Calculated properties

Calculations on dicalcium cuprate (Ca2CuO3) (space group Immm) with PBEsol yield an orientation-averaged shear modulus G of 68.3 GPa, a Young's modulus of a randomly oriented polycrystal of 173 GPa, an orientation-averaged Poisson's ratio of 0.265, a C11 of 185 GPa, a C12 of 36.4 GPa and a C13 of 51.6 GPa.